Mn$_{3}$Fe$_{2}$B$_{2}$ (I4$_{1}$/amd, no. 141) by r²SCAN => cell volume V (28 atoms) 279.7 Å³
Cu3AgSi2Se6 (P1) by r²SCAN => cell volume V 259.7 Å³, number of atoms in the cell 12
stannite Cu$_{2}$ZnSnSe$_{4}$ by GGA-PBEsol => unit cell volume (16 atoms) 362.2 Å³
cubic NaClO$_{3}$ by revPBE => volume of the conventional unit cell 329.2 Å³, number of formula units Z 4
ZrCo4Al8 (I4/mmm) by GGA-PBE => unit cell volume (26 atoms) 361.9 Å³
Ag8Ga2Sb (C2/m) by GGA-PBEsol => cell volume (22 atoms) 378.5 Å³
MoSeTe (P63mc) by MACE-MPA-0+D3(BJ) (machine-learned potential) => volume of the conventional unit cell (Z = 2) 134.2 Å³, volume per atom 22.37 Å³
Mg$_{3}$B$_{2}$N$_{4}$ (Immm, no. 71) by r²SCAN => cell volume (Z = 2) 182.0 Å³, volume per atom 10.11 Å³
Ga$_{2}$AsSb (I-42d, no. 122) by MACE-MPA-0 (machine-learned potential) => unit cell volume 425.8 Å³, number of formula units Z 4, volume per atom 26.61 Å³
SiGe (I2$_{1}$2$_{1}$2$_{1}$, no. 24) by r²SCAN => volume of the conventional unit cell 341.4 Å³, number of formula units Z 8
V$_{2}$Fe$_{3}$Al (P4/mmm, no. 123) by r²SCAN => unit cell volume 69.79 Å³, number of formula units Z 1
MoRe8 (I4/mmm) by GGA-PBEsol => volume of the conventional unit cell 265.4 Å³, number of atoms in the cell 18